Computed values

[r2SCAN with spin–orbit coupling] CuK4NaO2Se (P4/mmm): hole-band spin splitting = 0.00 meV, valence-band spin-splitting coefficient α = 0.00 eV Å, SOC-induced conduction-band spin splitting = 0.00 meV, coefficient α of the linear-in-k spin splitting in the conduction band = 0.00 eV Å
[r2SCAN with spin–orbit coupling] Br12Ca7S (R-3): hole-band spin splitting = 0.00 meV, valence-band spin-splitting coefficient α = 0.00 eV Å, SOC-induced conduction-band spin splitting = 0.00 meV, coefficient α of the linear-in-k spin splitting in the conduction band = 0.00 eV Å
[r2SCAN with spin–orbit coupling] BrCsF2Sn (Cm): hole-band spin splitting = 68 meV, SOC-induced conduction-band spin splitting = 13 meV, coefficient α of the linear-in-k spin splitting in the conduction band = 0.18 eV Å
[r2SCAN with spin–orbit coupling] ordered Cs2Te0.8Se0.2 (I4/m): hole-band spin splitting = 0.00 meV, valence-band spin-splitting coefficient α = 0.00 eV Å, SOC-induced conduction-band spin splitting = 0.00 meV, coefficient α of the linear-in-k spin splitting in the conduction band = 0.00 eV Å
[r2SCAN with spin–orbit coupling] HPaSTe (R3m): hole-band spin splitting = 220 meV, SOC-induced conduction-band spin splitting = 110 meV
[r2SCAN with spin–orbit coupling] K4(H6TeO6)(P4O12)·2H2O (C2/c): hole-band spin splitting = 0.00 meV, valence-band spin-splitting coefficient α = 0.00 eV Å, SOC-induced conduction-band spin splitting = 0.00 meV, coefficient α of the linear-in-k spin splitting in the conduction band = 0.00 eV Å
[r2SCAN with spin–orbit coupling] F2N2Sn (Cm): hole-band spin splitting = 13 meV, SOC-induced conduction-band spin splitting = 0.00 meV, coefficient α of the linear-in-k spin splitting in the conduction band = 0.10 eV Å
[r2SCAN with spin–orbit coupling] AlF6NaPb (P-31c): hole-band spin splitting = 0.00 meV, valence-band spin-splitting coefficient α = 0.00 eV Å, SOC-induced conduction-band spin splitting = 0.00 meV, coefficient α of the linear-in-k spin splitting in the conduction band = 0.00 eV Å
[r2SCAN with spin–orbit coupling] H3RbS2 (P-1): hole-band spin splitting = 0.00 meV, valence-band spin-splitting coefficient α = 0.00 eV Å, SOC-induced conduction-band spin splitting = 0.00 meV, coefficient α of the linear-in-k spin splitting in the conduction band = 0.00 eV Å
[r2SCAN with spin–orbit coupling] CdC10N2H8I2 (Cmmm): hole-band spin splitting = 0.00 meV, valence-band spin-splitting coefficient α = 0.00 eV Å, SOC-induced conduction-band spin splitting = 0.00 meV, coefficient α of the linear-in-k spin splitting in the conduction band = 0.00 eV Å
[r2SCAN with spin–orbit coupling] CaHfRb2Te4 (P2/m): hole-band spin splitting = 0.00 meV, valence-band spin-splitting coefficient α = 0.00 eV Å, SOC-induced conduction-band spin splitting = 0.00 meV, coefficient α of the linear-in-k spin splitting in the conduction band = 0.00 eV Å
[r2SCAN with spin–orbit coupling] C7H10Al3FNO12P3 (P-1): hole-band spin splitting = 0.00 meV, valence-band spin-splitting coefficient α = 0.00 eV Å, SOC-induced conduction-band spin splitting = 0.00 meV, coefficient α of the linear-in-k spin splitting in the conduction band = 0.00 eV Å
[r2SCAN with spin–orbit coupling] La3S6Sc (R-3): hole-band spin splitting = 0.00 meV, valence-band spin-splitting coefficient α = 0.00 eV Å, SOC-induced conduction-band spin splitting = 0.00 meV, coefficient α of the linear-in-k spin splitting in the conduction band = 0.00 eV Å
[r2SCAN with spin–orbit coupling] InHfSbO6 (P-31c): hole-band spin splitting = 0.00 meV, valence-band spin-splitting coefficient α = 0.00 eV Å, SOC-induced conduction-band spin splitting = 0.00 meV, coefficient α of the linear-in-k spin splitting in the conduction band = 0.00 eV Å
[r2SCAN with spin–orbit coupling] Li2OPY (P4/mmm): hole-band spin splitting = 0.00 meV, valence-band spin-splitting coefficient α = 0.00 eV Å, SOC-induced conduction-band spin splitting = 0.00 meV, coefficient α of the linear-in-k spin splitting in the conduction band = 0.00 eV Å
[r2SCAN with spin–orbit coupling] La2PdO2 (I4/mmm): hole-band spin splitting = 0.00 meV, valence-band spin-splitting coefficient α = 0.00 eV Å, SOC-induced conduction-band spin splitting = 0.00 meV, coefficient α of the linear-in-k spin splitting in the conduction band = 0.00 eV Å
[r2SCAN with spin–orbit coupling] Ge7Si25 (P1): hole-band spin splitting = 0.00 meV, SOC-induced conduction-band spin splitting = 1 meV
[r2SCAN with spin–orbit coupling] K2Se (Pnma): hole-band spin splitting = 0.00 meV, valence-band spin-splitting coefficient α = 0.00 eV Å, SOC-induced conduction-band spin splitting = 0.00 meV, coefficient α of the linear-in-k spin splitting in the conduction band = 0.00 eV Å
[r2SCAN with spin–orbit coupling] F8GaHg2Rb (P-1): hole-band spin splitting = 0.00 meV, valence-band spin-splitting coefficient α = 0.00 eV Å, SOC-induced conduction-band spin splitting = 0.00 meV, coefficient α of the linear-in-k spin splitting in the conduction band = 0.00 eV Å
[r2SCAN with spin–orbit coupling] C7H11KO9S (P-1): hole-band spin splitting = 0.00 meV, valence-band spin-splitting coefficient α = 0.00 eV Å, SOC-induced conduction-band spin splitting = 0.00 meV, coefficient α of the linear-in-k spin splitting in the conduction band = 0.00 eV Å
[r2SCAN with spin–orbit coupling] K4AtBr3 (Cmmm): hole-band spin splitting = 0.00 meV, valence-band spin-splitting coefficient α = 0.00 eV Å, SOC-induced conduction-band spin splitting = 0.00 meV, coefficient α of the linear-in-k spin splitting in the conduction band = 0.00 eV Å
[r2SCAN with spin–orbit coupling] B2Ga2O7Sr (Cmcm): hole-band spin splitting = 0.00 meV, valence-band spin-splitting coefficient α = 0.00 eV Å, SOC-induced conduction-band spin splitting = 0.00 meV, coefficient α of the linear-in-k spin splitting in the conduction band = 0.00 eV Å
[r2SCAN with spin–orbit coupling] Br6InNa3Rb2 (C2/m): hole-band spin splitting = 0.00 meV, valence-band spin-splitting coefficient α = 0.00 eV Å, SOC-induced conduction-band spin splitting = 0.00 meV, coefficient α of the linear-in-k spin splitting in the conduction band = 0.00 eV Å
[r2SCAN with spin–orbit coupling] Rb3ScNb2O8 (P-3m1): hole-band spin splitting = 0.00 meV, valence-band spin-splitting coefficient α = 0.00 eV Å, SOC-induced conduction-band spin splitting = 0.00 meV, coefficient α of the linear-in-k spin splitting in the conduction band = 0.00 eV Å
[r2SCAN with spin–orbit coupling] CuIO2Sr (Cmcm): hole-band spin splitting = 0.00 meV, valence-band spin-splitting coefficient α = 0.00 eV Å, SOC-induced conduction-band spin splitting = 0.00 meV, coefficient α of the linear-in-k spin splitting in the conduction band = 0.00 eV Å
[r2SCAN with spin–orbit coupling] Bi5CuS8 (F-43m): hole-band spin splitting = 8 meV, SOC-induced conduction-band spin splitting = 300 meV, coefficient α of the linear-in-k spin splitting in the conduction band = 1.7 eV Å
[r2SCAN with spin–orbit coupling] CaZrN2 (R-3m): hole-band spin splitting = 0.00 meV, valence-band spin-splitting coefficient α = 0.00 eV Å, SOC-induced conduction-band spin splitting = 0.00 meV, coefficient α of the linear-in-k spin splitting in the conduction band = 0.00 eV Å
[r2SCAN with spin–orbit coupling] S3Tl4 (P21/c): hole-band spin splitting = 0.00 meV, valence-band spin-splitting coefficient α = 0.00 eV Å, SOC-induced conduction-band spin splitting = 0.00 meV, coefficient α of the linear-in-k spin splitting in the conduction band = 0.00 eV Å
[r2SCAN with spin–orbit coupling] MgSO3 (R-3): hole-band spin splitting = 0.00 meV, valence-band spin-splitting coefficient α = 0.00 eV Å, SOC-induced conduction-band spin splitting = 0.00 meV, coefficient α of the linear-in-k spin splitting in the conduction band = 0.00 eV Å
[r2SCAN with spin–orbit coupling] B2KO6Sb (Cc): hole-band spin splitting = 0.00 meV, SOC-induced conduction-band spin splitting = 0.00 meV
[r2SCAN with spin–orbit coupling] Cs2F4O2Os (I4/mmm): hole-band spin splitting = 0.00 meV, valence-band spin-splitting coefficient α = 0.00 eV Å, SOC-induced conduction-band spin splitting = 0.00 meV, coefficient α of the linear-in-k spin splitting in the conduction band = 0.00 eV Å
[r2SCAN with spin–orbit coupling] PaPtRbSe3 (Cmcm): hole-band spin splitting = 0.00 meV, valence-band spin-splitting coefficient α = 0.00 eV Å, SOC-induced conduction-band spin splitting = 0.00 meV, coefficient α of the linear-in-k spin splitting in the conduction band = 0.00 eV Å